Calculated properties

PBEsol gives Si2CGe (Pm) (remark: doubtful: it relaxed to a cell whose proportions differ from the given one's by over 8%) a DOS near EF (about ±0.4 eV) of 0.210 states/eV per atom. LDA gives Ba5YC6 (C2/m) (on the lattice of Ba5YO6) a DOS near EF (about ±0.4 eV) of 1.006 states/eV per atom.